K2LaCl5 [Pnma]; r²SCAN+rVV10; rms atomic displacement of potassium per Cartesian direction at 0 K: 0.066 Å; rms atomic displacement of lanthanum per Cartesian direction at 0 K: 0.040 Å; rms atomic displacement of chlorine per Cartesian direction at 0 K: 0.063 Å
Ag5BiO5 [C2/m, No. 12]; DFT (LDA); DOS near EF (about ±0.4 eV): 0.390 states/eV per atom
Yb3AuIn3Ge2 [P-62m, No. 189], (10-10) face, outermost layer Yb, subsurface Ge; DFT (r2SCAN); directionally averaged tensile surface stress: 1.1 N/m
Mg3Cu2Zn9 [Immm, No. 71]; DFT (r2SCAN); plasma frequency: 6.76 eV; root-mean-square Fermi velocity: 10.3 ×10⁵ m/s; resistivity–mean free path product (ρλ): 11.6 ×10⁻¹⁶ Ω m²; plasma frequency along the direction where it is lowest: 6.01 eV; Drude plasma energy (maximum over directions): 7.66 eV; ρ0λ along the best axis: 9.48 ×10⁻¹⁶ Ω m²
KMgSb [P4/nmm, No. 129], at 300 K; r²SCAN+rVV10; upper cut-off frequency enclosing 50% of the integrated spectral thermal conductivity κ(ω): 52 cm⁻¹; upper cut-off frequency enclosing 90% of the integrated spectral thermal conductivity κ(ω): 104 cm⁻¹
Sn(IO3)4 [P-1, No. 2]; r²SCAN+rVV10; shear modulus: 19.9 GPa; tensile modulus: 51.6 GPa; Poisson coefficient: 0.30; mass density: 5.21 g/cm³; hydrostatic bulk modulus: 40.6 GPa; elastic anisotropy (universal index): 4.5
TaNi2TeSe2 [P21/m]; r²SCAN+rVV10; ⟨q_Bader⟩(Ni): -0.01 e; ⟨q_Bader⟩(Ta): 1.56 e; ⟨q_Bader⟩(Te): -0.30 e; ⟨q_Bader⟩(Se): -0.62 e
Ba2PdGe [R3m]; r²SCAN+rVV10; K0: 18 GPa
PdAlTe4 [C2/m, No. 12]; r²SCAN+rVV10; ħω_p (intraband, unscreened): 3.70 eV; minimum unscreened plasma energy over polarizations: 2.66 eV; first (lowest) plasmon energy: 17.27 eV; LSPR quality factor −ε′/ε″ (λ = 633 nm): 0.62; fraction of incident sunlight absorbed by an opaque specimen: 38 %; VLT (10 nm film): 30 %
Hg2NpBr4 [P-1, No. 2]; r²SCAN+U; V/N: 34.4 Å³/atom
Ca2AgFeO3Se [P4/nmm, No. 129]; DFT (r2SCAN); distance between the nearest iron and oxygen atoms: 1.87 Å; distance between the nearest calcium and oxygen atoms: 2.22 Å; NN Ag–Ag separation: 2.74 Å; distance between the nearest silver and selenium atoms: 2.78 Å
Cu2HgPbS3Se [Cm]; DFT (r2SCAN); V/N: 23.0 Å³/atom
Ag2B2SSe3 [P1], P1 order with 42% unlike pairs; DFT (r2SCAN); formation energy from the elements: -0.18 eV per atom
Cs3TeH [Pm-3m]; SG4; computed energy band gap: 2.18 eV
Mg2CdZnO4 [Pm, No. 6]; DFT-PBEsol; unit-cell parameter a: 5.320 Å; cell parameter along the b axis: 3.329 Å; c-axis lattice parameter: 5.816 Å; mass density: 4.682 g/cm³; ⟨dNN⟩: 1.990 Å; lattice angle β of the conventional cell: 90.42 deg
TiSnO4 [I-4m2, No. 119], electron carriers; HSE06 + spin-orbit coupling; Seebeck coefficient at 300 K and a carrier concentration of 1e+18 cm⁻³: -602 uV/K; Seebeck coefficient at 300 K and a carrier concentration of 1e+19 cm⁻³: -403 uV/K; Seebeck coefficient at 300 K and a carrier concentration of 1e+20 cm⁻³: -205 uV/K; Seebeck coefficient at 300 K and a carrier concentration of 1e+21 cm⁻³: -41 uV/K
Sr2Bi2O5 [Pnma, No. 62]; DFT (r2SCAN); rms atomic displacement of strontium per Cartesian direction at 0 K: 0.041 Å; rms atomic displacement of bismuth per Cartesian direction at 0 K: 0.033 Å; rms atomic displacement of oxygen per Cartesian direction at 0 K: 0.064 Å
Sr4PtTi3O12 [P4/m, No. 83]; DFT (r2SCAN); phonon cut-off frequency ν_max: 826 cm⁻¹; average phonon frequency ⟨ω⟩: 324 cm⁻¹; Debye temp. (from avg. phonon frequency): 622 K; maximum phonon gap: 28 cm⁻¹; ZPE: 60.3 meV per atom; isochoric specific heat capacity (298 K): 0.451 J/g·K
BP(110) [F-43m]/Bi2O3(11-1) [P2_1/c] heterojunction; r²SCAN+rVV10 with HSE06 band edges; valence band lineup (film measured from the substrate): 1.30 eV
Mg3Al4 [R-3m, No. 166]; DFT (r2SCAN); elastic constant C11: 92.0 GPa; elastic constant C12: 59.2 GPa; elastic constant C13: 26.8 GPa; elastic constant C33: 60.8 GPa; elastic constant C44: 24.9 GPa; elastic constant C14: 11.1 GPa
SbSeI [Pnma, No. 62], on the r2SCAN+rVV10 structure; DD-r²SCANH with spin-orbit coupling; computed energy band gap: 1.92 eV; vs measured: optical gap = 1.66 eV (single crystal, 300 K, optical transmission)
HfGe2N4 [P-3m1, No. 164], temperature: 300; r²SCAN+rVV10; lattice thermal conductivity along [001] at 300 K obtained by solving the BTE with r2SCAN force constants: 8.55 W/m-K
HgIn4P4S [R3m, No. 160]; r²SCAN + spin-orbit coupling (remark: The undoped crystal's own electrons and holes change the coefficient by 10 μV/K or more up to 10¹⁸ per cm³ at 900 K, and the second set's often at heavier doping and lower temperature too. Those values hang on the gap, and on giving electrons and holes the same relaxation time. r2SCAN usually makes a gap too narrow. HSE06 gives these bands a gap of 1.16 eV); Seebeck coefficient at zero doping and T = 600 K: -505 uV/K; Seebeck coefficient at zero doping and T = 900 K: -330 uV/K
Tl4ZrO4 [P-1]; DFT (r2SCAN); mass density: 8.15 g/cm³; E_hull (compound itself excluded from the hull): 110 meV per atom; atomization energy per atom: 4.40 eV per atom